Simulation summary

BaAg2SiSe4 (space group I-42m, #121), conduction electrons by HSE06 with spin–orbit coupling → S at carrier concentration 1e+18 cm⁻³ and T = 900 K -428 uV/K, S at carrier concentration 1e+19 cm⁻³ and T = 900 K -237 uV/K, S at carrier concentration 1e+20 cm⁻³ and T = 900 K -88 uV/K
portlandite slaked lime, conduction electrons by r2SCAN with spin–orbit coupling → S at carrier concentration 1e+18 cm⁻³ and T = 900 K -548 uV/K, S at carrier concentration 1e+19 cm⁻³ and T = 900 K -351 uV/K, S at carrier concentration 1e+20 cm⁻³ and T = 900 K -167 uV/K
Sr2Zn2O2TeS (space group P3m1, #156), mobile holes (h⁺) by r2SCAN with spin–orbit coupling (remark: The undoped crystal's own electrons and holes change the coefficient by 10 μV/K or more up to 10¹⁸ per cm³ at 900 K, and the second set's often at heavier doping and lower temperature too. Those values hang on the gap, and on giving electrons and holes the same relaxation time. r2SCAN usually makes a gap too narrow. HSE06 gives these bands a gap of 1.30 eV) → S at carrier concentration 1e+18 cm⁻³ and T = 900 K 476 uV/K, S at carrier concentration 1e+19 cm⁻³ and T = 900 K 327 uV/K, S at carrier concentration 1e+20 cm⁻³ and T = 900 K 138 uV/K
Ag2MgP2S6 (space group C2/c), electrons by HSE06 with spin–orbit coupling → S at carrier concentration 1e+18 cm⁻³ and T = 900 K -588 uV/K, S at carrier concentration 1e+19 cm⁻³ and T = 900 K -391 uV/K, S at carrier concentration 1e+20 cm⁻³ and T = 900 K -204 uV/K, S at carrier concentration 1e+21 cm⁻³ and T = 900 K -73 uV/K
Zr2FePdBi2 (space group I-42d, #122), mobile holes (h⁺) by r2SCAN with spin–orbit coupling (remark: The undoped crystal's own electrons and holes change the coefficient by 10 μV/K or more up to 10¹⁸ per cm³ at 600 K and up to 10¹⁹ at 900 K, and the second set's often at heavier doping and lower temperature too. Those values, of which some even have their sign reversed, hang on the gap, and on giving electrons and holes the same relaxation time. HSE06 gives these bands a gap of 1.00 eV) → S at carrier concentration 1e+18 cm⁻³ and T = 900 K -32 uV/K, S at carrier concentration 1e+19 cm⁻³ and T = 900 K 327 uV/K, S at carrier concentration 1e+20 cm⁻³ and T = 900 K 427 uV/K, S at carrier concentration 1e+21 cm⁻³ and T = 900 K 237 uV/K
YCu2InO4 (space group P-3m1, #164), mobile holes (h⁺) by r2SCAN with spin–orbit coupling (remark: The undoped crystal's own electrons and holes change the coefficient by 10 μV/K or more up to 10¹⁸ per cm³ at 600 K and up to 10¹⁹ at 900 K, and the second set's often at heavier doping and lower temperature too. Those values, of which some even have their sign reversed, hang on the gap, and on giving electrons and holes the same relaxation time. r2SCAN usually makes a gap too narrow. HSE06 gives these bands a gap of 1.89 eV) → S at carrier concentration 1e+18 cm⁻³ and T = 900 K -202 uV/K, S at carrier concentration 1e+19 cm⁻³ and T = 900 K 525 uV/K, S at carrier concentration 1e+20 cm⁻³ and T = 900 K 477 uV/K, S at carrier concentration 1e+21 cm⁻³ and T = 900 K 279 uV/K
delta1-lithium zinc phosphate, mobile holes (h⁺) by r2SCAN with spin–orbit coupling → S at carrier concentration 1e+18 cm⁻³ and T = 900 K 835 uV/K, S at carrier concentration 1e+19 cm⁻³ and T = 900 K 637 uV/K, S at carrier concentration 1e+20 cm⁻³ and T = 900 K 439 uV/K, S at carrier concentration 1e+21 cm⁻³ and T = 900 K 240 uV/K
bulk Janus 3R-molybdenum sulfide selenide, conduction electrons by r2SCAN with spin–orbit coupling (remark: The undoped crystal's own electrons and holes change the coefficient by 10 μV/K or more up to 10¹⁸ per cm³ at 900 K, and the second set's often at heavier doping and lower temperature too. Those values hang on the gap, and on giving electrons and holes the same relaxation time. r2SCAN usually makes a gap too narrow. HSE06 gives these bands a gap of 1.33 eV) → S at carrier concentration 1e+18 cm⁻³ and T = 900 K -459 uV/K, S at carrier concentration 1e+19 cm⁻³ and T = 900 K -578 uV/K, S at carrier concentration 1e+20 cm⁻³ and T = 900 K -387 uV/K, S at carrier concentration 1e+21 cm⁻³ and T = 900 K -197 uV/K
BaSnSi2O6 (space group Cmcm, #63), mobile holes (h⁺) by HSE06 with spin–orbit coupling (remark: The holes are so heavy that they may hop rather than move in bands, which the calculation assumes) → S at carrier concentration 1e+18 cm⁻³ and T = 900 K 818 uV/K, S at carrier concentration 1e+19 cm⁻³ and T = 900 K 620 uV/K, S at carrier concentration 1e+20 cm⁻³ and T = 900 K 421 uV/K, S at carrier concentration 1e+21 cm⁻³ and T = 900 K 221 uV/K
In2Te3 (space group Cc), holes by HSE06 with spin–orbit coupling → S at carrier concentration 1e+18 cm⁻³ and T = 900 K 582 uV/K, S at carrier concentration 1e+19 cm⁻³ and T = 900 K 394 uV/K, S at carrier concentration 1e+20 cm⁻³ and T = 900 K 214 uV/K, S at carrier concentration 1e+21 cm⁻³ and T = 900 K 84 uV/K
SmCuO2 (space group R-3m), electrons by r2SCAN with spin–orbit coupling → S at carrier concentration 1e+18 cm⁻³ and T = 900 K -696 uV/K, S at carrier concentration 1e+19 cm⁻³ and T = 900 K -498 uV/K, S at carrier concentration 1e+20 cm⁻³ and T = 900 K -303 uV/K, S at carrier concentration 1e+21 cm⁻³ and T = 900 K -133 uV/K
Sr5Se4S (space group I4/mmm, #139), conduction electrons by r2SCAN with spin–orbit coupling → S at carrier concentration 1e+18 cm⁻³ and T = 900 K -634 uV/K, S at carrier concentration 1e+19 cm⁻³ and T = 900 K -436 uV/K, S at carrier concentration 1e+20 cm⁻³ and T = 900 K -244 uV/K, S at carrier concentration 1e+21 cm⁻³ and T = 900 K -85 uV/K
zircon-type erbium orthovanadate, conduction electrons by r2SCAN with spin–orbit coupling → S at carrier concentration 1e+18 cm⁻³ and T = 900 K -663 uV/K, S at carrier concentration 1e+19 cm⁻³ and T = 900 K -465 uV/K, S at carrier concentration 1e+20 cm⁻³ and T = 900 K -271 uV/K, S at carrier concentration 1e+21 cm⁻³ and T = 900 K -105 uV/K
Ga2Al4O9 (space group P-3c1, #165), mobile holes (h⁺) by HSE06 with spin–orbit coupling → S at carrier concentration 1e+18 cm⁻³ and T = 900 K 849 uV/K, S at carrier concentration 1e+19 cm⁻³ and T = 900 K 651 uV/K, S at carrier concentration 1e+20 cm⁻³ and T = 900 K 453 uV/K, S at carrier concentration 1e+21 cm⁻³ and T = 900 K 256 uV/K
hexagonal zirconium monoxide (space group P-62m, #189), conduction electrons by HSE06 with spin–orbit coupling → S at carrier concentration 1e+18 cm⁻³ and T = 900 K -27 uV/K, S at carrier concentration 1e+19 cm⁻³ and T = 900 K -34 uV/K, S at carrier concentration 1e+20 cm⁻³ and T = 900 K -64 uV/K
MgGaAlSe4 (space group I-4, #82), mobile holes (h⁺) by r2SCAN with spin–orbit coupling → S at carrier concentration 1e+18 cm⁻³ and T = 900 K 761 uV/K, S at carrier concentration 1e+19 cm⁻³ and T = 900 K 563 uV/K, S at carrier concentration 1e+20 cm⁻³ and T = 900 K 367 uV/K, S at carrier concentration 1e+21 cm⁻³ and T = 900 K 183 uV/K
Li2MoO4 (dilithium molybdate) (space group R-3, #148), mobile holes (h⁺) by r2SCAN with spin–orbit coupling (remark: The holes are so heavy that they may hop rather than move in bands, which the calculation assumes) → S at carrier concentration 1e+18 cm⁻³ and T = 900 K 834 uV/K, S at carrier concentration 1e+19 cm⁻³ and T = 900 K 635 uV/K, S at carrier concentration 1e+20 cm⁻³ and T = 900 K 437 uV/K, S at carrier concentration 1e+21 cm⁻³ and T = 900 K 238 uV/K
WNiP2 (space group P63/mmc, #194), conduction electrons by r2SCAN with spin–orbit coupling (remark: The undoped crystal's own electrons and holes change the coefficient by 10 μV/K or more up to 10²¹ per cm³ at 300 K, up to 10²¹ at 600 K and up to 10²¹ at 900 K, and the second set's often at heavier doping and lower temperature too. Those values hang on the overlap, and on giving electrons and holes the same relaxation time. r2SCAN can close a real gap. HSE06 gives these bands no gap) → S at carrier concentration 1e+19 cm⁻³ and T = 900 K -8 uV/K, S at carrier concentration 1e+20 cm⁻³ and T = 900 K -8 uV/K, S at carrier concentration 1e+21 cm⁻³ and T = 900 K -11 uV/K
full-Heusler Ba2AuSb, mobile holes (h⁺) by HSE06 with spin–orbit coupling → S at carrier concentration 1e+18 cm⁻³ and T = 900 K 357 uV/K, S at carrier concentration 1e+19 cm⁻³ and T = 900 K 483 uV/K, S at carrier concentration 1e+20 cm⁻³ and T = 900 K 296 uV/K, S at carrier concentration 1e+21 cm⁻³ and T = 900 K 127 uV/K
monoclinic AlNbO4 (space group C2/m), holes by r2SCAN with spin–orbit coupling → S at carrier concentration 1e+18 cm⁻³ and T = 900 K 862 uV/K, S at carrier concentration 1e+19 cm⁻³ and T = 900 K 664 uV/K, S at carrier concentration 1e+20 cm⁻³ and T = 900 K 466 uV/K, S at carrier concentration 1e+21 cm⁻³ and T = 900 K 269 uV/K
AuTe2Cl (space group Cmcm), holes by r2SCAN with spin–orbit coupling (remark: The undoped crystal's own electrons and holes change the coefficient by 10 μV/K or more up to 10²⁰ per cm³ at 300 K, up to 10²⁰ at 600 K and up to 10²⁰ at 900 K, and the second set's often at heavier doping and lower temperature too. Those values, of which some even have their sign reversed, hang on the overlap, and on giving electrons and holes the same relaxation time. r2SCAN can close a real gap. HSE06 gives these bands no gap) → S at carrier concentration 1e+18 cm⁻³ and T = 900 K -9 uV/K, S at carrier concentration 1e+20 cm⁻³ and T = 900 K 10 uV/K, S at carrier concentration 1e+21 cm⁻³ and T = 900 K 44 uV/K
YCu2ScO2Se2 (space group P4mm), holes by HSE06 with spin–orbit coupling → S at carrier concentration 1e+18 cm⁻³ and T = 900 K 761 uV/K, S at carrier concentration 1e+19 cm⁻³ and T = 900 K 563 uV/K, S at carrier concentration 1e+20 cm⁻³ and T = 900 K 366 uV/K, S at carrier concentration 1e+21 cm⁻³ and T = 900 K 177 uV/K
BaAu2S2 (space group I41/amd, #141), conduction electrons by r2SCAN with spin–orbit coupling → S at carrier concentration 1e+18 cm⁻³ and T = 900 K -614 uV/K, S at carrier concentration 1e+19 cm⁻³ and T = 900 K -417 uV/K, S at carrier concentration 1e+20 cm⁻³ and T = 900 K -226 uV/K, S at carrier concentration 1e+21 cm⁻³ and T = 900 K -81 uV/K
CsMo3S3 (space group P63/m), electrons by HSE06 with spin–orbit coupling → S at carrier concentration 1e+18 cm⁻³ and T = 900 K -2 uV/K, S at carrier concentration 1e+19 cm⁻³ and T = 900 K -2 uV/K, S at carrier concentration 1e+20 cm⁻³ and T = 900 K 0 uV/K